Na2 O1 Sb2 Ti2 [I4/mmm] by PBE+D3 -> cell volume V 274.3 Å³, number of formula units Z 2
LaFe2Zn2C [P4/mmm] by GGA-PBEsol -> unit cell volume (Z = 1) 83.06 Å³
Ga1 N2 Y1 [P4/mmm] by PET-OMat-S (machine-learned potential) -> volume of the conventional unit cell (Z = 1) 51.39 Å³
zinc-blende BeTe by MACE-MPA-0 (machine-learned potential) -> cell volume 185.4 Å³, number of formula units Z 4, volume per atom 23.18 Å³